Cu₄SO₃ in I-42m, no. 121 / r²SCAN / D_calc 5.634 g/cm³ / mean distance to the closest neighbouring atom 1.951 Å / cell parameter a 4.275 Å / c 10.78 Å / average bond length from O to its 4 closest atoms 1.983 Å / average bond length from S to its 4 closest atoms 2.160 Å
CdZn₄S₂Se₃ in Imm2, no. 44 / revTPSS (remark: doubtful: it includes the strain energy of another functional's geometry) / E_form -0.63 eV atom⁻¹
KCuHgBr4 in P21/m / r²SCAN+rVV10 / n(Br 4p) per atom summed over filled states 5.6 / barycentre of the filled part of the Br 4p band referenced to the valence band edge E_v -2.34 eV
FrTmHgSe₃ in Cmcm, no. 63 / r²SCAN+rVV10 / c-axis electron effective mass 0.21 m_e / electron effective mass along [100] 0.24 m_e / electron effective mass along the b axis 0.41 m_e